Simulation summary

[r2SCAN] SrAu2Al2 in P4/nmm: Sr-projected mean phonon frequency = 111 cm⁻¹, Au-projected mean phonon frequency = 75 cm⁻¹, Al-projected mean phonon frequency = 236 cm⁻¹
[r2SCAN] CsCl-type iron monosilicide: phonon band center = 313 cm⁻¹, θ_D (from mean phonon frequency) = 600 K, largest phonon band gap = 0 cm⁻¹, vibrational zero-point energy = 58.2 meV per atom, constant-volume specific heat capacity at 298 K = 0.490 kJ/(kg K) [experimental value: FeSi (P213): Debye temperature 515 K (calorimetric)]
[r2SCAN] Cu2HgSnS4 in Pmn2_1: Cu-projected mean phonon frequency = 112 cm⁻¹, Hg-projected mean phonon frequency = 57 cm⁻¹, Sn-projected mean phonon frequency = 139 cm⁻¹, S-projected mean phonon frequency = 252 cm⁻¹
[r2SCAN] Ba3Y2F12 in P4/mbm: Ba-projected mean phonon frequency = 96 cm⁻¹, Y-projected mean phonon frequency = 205 cm⁻¹, F-projected mean phonon frequency = 255 cm⁻¹
[r2SCAN+rVV10] NaOH·H2O in Pbca: Na-projected mean phonon frequency = 191 cm⁻¹, O-projected mean phonon frequency = 353 cm⁻¹, H-projected mean phonon frequency = 1655 cm⁻¹
[r2SCAN] AgPtF6 in P-1: phonon band center = 276 cm⁻¹, θ_D (from mean phonon frequency) = 530 K, largest phonon band gap = 152 cm⁻¹, vibrational zero-point energy = 51.4 meV per atom, constant-volume specific heat capacity at 298 K = 0.399 kJ/(kg K)
[r2SCAN+rVV10] MoO2F2 (molybdenum difluoride dioxide) in Cmcm: Mo-projected mean phonon frequency = 291 cm⁻¹, O-projected mean phonon frequency = 476 cm⁻¹, F-projected mean phonon frequency = 335 cm⁻¹
[r2SCAN] La2MoO6 in P2_1/c: La-projected mean phonon frequency = 122 cm⁻¹, Mo-projected mean phonon frequency = 259 cm⁻¹, O-projected mean phonon frequency = 398 cm⁻¹
[r2SCAN+U] MnTi2GeO6 in R3: Mn-projected mean phonon frequency = 153 cm⁻¹, Ti-projected mean phonon frequency = 305 cm⁻¹, Ge-projected mean phonon frequency = 171 cm⁻¹, O-projected mean phonon frequency = 397 cm⁻¹
[r2SCAN+rVV10] Cs2Ag2HfS4 in C222: Cs-projected mean phonon frequency = 56 cm⁻¹, Ag-projected mean phonon frequency = 79 cm⁻¹, Hf-projected mean phonon frequency = 138 cm⁻¹, S-projected mean phonon frequency = 231 cm⁻¹
[r2SCAN+rVV10] rhombohedral indium monoselenide: In-projected mean phonon frequency = 119 cm⁻¹, Se-projected mean phonon frequency = 142 cm⁻¹
[r2SCAN+rVV10] SrBi2Se4 in R-3m: Sr-projected mean phonon frequency = 122 cm⁻¹, Bi-projected mean phonon frequency = 73 cm⁻¹, Se-projected mean phonon frequency = 122 cm⁻¹
[r2SCAN] SrN2 (strontium diazenide) in I4/mmm: phonon band center = 349 cm⁻¹, θ_D (from mean phonon frequency) = 670 K, largest phonon band gap = 1008 cm⁻¹, vibrational zero-point energy = 65.0 meV per atom, constant-volume specific heat capacity at 298 K = 0.524 kJ/(kg K)
[r2SCAN] BaBiBO4 (barium bismuth oxyborate) in P2_1/m: Ba-projected mean phonon frequency = 105 cm⁻¹, Bi-projected mean phonon frequency = 106 cm⁻¹, B-projected mean phonon frequency = 777 cm⁻¹, O-projected mean phonon frequency = 443 cm⁻¹
[r2SCAN] Ca6GeO8 in Fm-3m: Ca-projected mean phonon frequency = 241 cm⁻¹, Ge-projected mean phonon frequency = 247 cm⁻¹, O-projected mean phonon frequency = 390 cm⁻¹
[r2SCAN+rVV10] NbO2I in Pnma: Nb-projected mean phonon frequency = 245 cm⁻¹, O-projected mean phonon frequency = 442 cm⁻¹, I-projected mean phonon frequency = 92 cm⁻¹